{"formula": "rubidium actinium plutonium sulfide Rb₃AcPu₂S₆", "sg": "C2/m", "xc": "r²SCAN+rVV10", "net moment per formula unit [μB]": 10.00}
{"formula": "sodium copper tantalum selenide Na₂CuTaSe₄", "sg": "P4̄2m", "xc": "r2SCAN", "magnetic moment [μB per formula unit]": 0.00}
{"formula": "cesium cadmium bromide", "sg": "Pnma", "xc": "HSEsol", "total spin moment [μB/formula unit]": 0.00}
{"formula": "intermetallic CaCuAl", "sg": "P6̄m2", "xc": "PBEsol", "total magnetization [μB per formula unit]": 0.00}
{"formula": "MoCsH₂Cl₈", "sg": "P1̄", "xc": "r²SCAN+U+rVV10", "net magnetic moment [μB per formula unit]": 0.00}
{"formula": "manganese iron arsenide MnFeAs", "sg": "P4/nmm", "xc": "PBE", "magnetic moment [μB/formula unit]": 0.00}
{"formula": "rubidium potassium chromium iodide Rb₂KCrI₆", "sg": "P3̄m1", "xc": "r2SCAN", "remark": "another spin order may be lower", "total magnetic moment per formula unit [μ_B]": 3.0}
{"formula": "intermetallic Fe₃PtPd₂", "sg": "Cmmm", "xc": "PBEsol", "magnetic moment per formula unit [μB]": 9.76}